Simulation summary

- TmNiIn (P-62m): DFT (r2SCAN) cell volume V (9 atoms) 173.2 Å³
- Co (R-3m): DFT (r2SCAN) cell volume V (hexagonal axes) 96.09 Å³, number of atoms in the cell 9